Crystal	Symmetry	Case	experimental value	Method	Remark	Result
monoclinic Ni8Ge2As	C2/m	-	-	r2SCAN	-	electronic DOS at the Fermi energy 0.58 per eV per atom
double perovskite LiSm2OsO6	-	-	-	r2SCAN	4f levels left out	energy above the convex hull 0.0 meV per atom; theoretical density 8.33 g/cc; net magnetisation without the 4f contribution 0.00 μB per formula unit; E_form (SOC) -2.697 eV/atom
tetragonal Ni3CuZn2	P4/mmm	-	-	r2SCAN	elastically unstable	second-order elastic constant C11 176 GPa; second-order elastic constant C12 198 GPa; second-order elastic constant C13 162 GPa; second-order elastic constant C33 218 GPa; second-order elastic constant C44 127 GPa; second-order elastic constant C66 135 GPa
tetragonal Fe5NiIr4	P4/mmm	-	-	r2SCAN with spin–orbit coupling	-	E_MAE 1.3 meV per magnetic atom
ZrFeSb	F-43m	(100) surface	-	r2SCAN	-	γ_surf 1.6 J/m²
monoclinic MnFeSi2As2	C2/m	-	-	r2SCAN	-	largest atom-resolved magnetic moment 3.93 μ_B; volume magnetization μ0M 0.00 T; abs((N_↑ − N_↓)/(N_↑ + N_↓)) at EF 0.00 %; energetic preference for ferromagnetism over the lowest-lying alternative ordering -48 meV per magnetic atom
tetragonal Rb2MnH5	P4/mmm	-	-	r2SCAN	-	mean Bader effective charge QB of Rb 0.81 e; mean Bader effective charge QB of Mn 1.15 e; mean Bader effective charge QB of H -0.55 e
cubic Zr3Al	Pm-3m	-	Young's modulus = 135 GPa (L1_2)	B3LYP	-	shear modulus of a randomly oriented polycrystal 56.1 GPa; isotropic Young's modulus 141 GPa; isotropic Poisson's ratio 0.260; elastic stiffness constant C11 156 GPa; elastic stiffness constant C12 69.2 GPa; elastic stiffness constant C13 69.2 GPa
2H-MoS2	-	complex formed by a tantalum dopant on a molybdenum site and a phosphorus dopant on a sulfur site (TaMo–PS)	-	r2SCAN	-	lowest energy found relative to the nearest-neighbour configuration for defects 3.98 Å apart in charge state -2 -0.37 eV; lowest energy found relative to the nearest-neighbour configuration for defects 4.61 Å apart in charge state -2 -0.63 eV; lowest energy found relative to the nearest-neighbour configuration for defects 5.08 Å apart in charge state -2 -0.38 eV
tetragonal CeCr2Si2C	P4/mmm	(100) surface plane, top layer CeCrC, then CrSi2	-	r2SCAN	-	work function 3.2 eV
orthorhombic CaNiZn2	Cmcm	-	-	r2SCAN	-	zz component of the Ca electric-field-gradient tensor in its principal axis system 2.64 ×10²¹ V/m²; EFG asymmetry parameter η at the Ca site 0.88; abs(CQ) for Ca 2.61 MHz; maximum calcium nuclear quadrupole resonance (NQR) frequency 0.512 MHz; zz component of the Ni electric-field-gradient tensor in its principal axis system 2.00 ×10²¹ V/m²; EFG asymmetry parameter η at the Ni site 0.11
orthorhombic Cs4Mg3H10	Cmce	holes in the valence band	-	r2SCAN with spin–orbit coupling	-	Seebeck coefficient (1e+18 cm⁻³ doping, 900 K) 770 μV K⁻¹; Seebeck coefficient (1e+19 cm⁻³ doping, 900 K) 572 μV K⁻¹; Seebeck coefficient (1e+20 cm⁻³ doping, 900 K) 374 μV K⁻¹; Seebeck coefficient (1e+21 cm⁻³ doping, 900 K) 178 μV K⁻¹
L12 Pt3Ag	Pm-3m	-	-	EAM (force field)	-	min. optical phonon freq. at Γ (imag. as negative) 103.6 1/cm
cubic RbYbF3	Pm-3m	-	-	r2SCAN	-	bulk modulus 55.6 GPa
rhombohedral PbCo3(CO3)4	R32	-	-	r2SCAN+U shifted to the HSE06 gap	-	direct optical absorption onset E_onset at 1 μm⁻¹ 4.53 eV; calculated absorption threshold measured from the band-gap energy 0.09 eV; direct optical absorption onset E_onset at 10 μm⁻¹ 5.73 eV; direct-transition absorption coefficient α(589 nm) 0.00 per μm; maximum theoretical PV efficiency for a 0.5-micrometer-thick absorber (direct absorption only) 0.0 %
monoclinic Cu2HgGeTe2Se2	C2	missing germanium atom (VGe), under the most favorable growth conditions for the defect	-	r2SCAN+rVV10 with HSE06 band edges	further charges may be stable	E_form (EF at midgap) 1.99 eV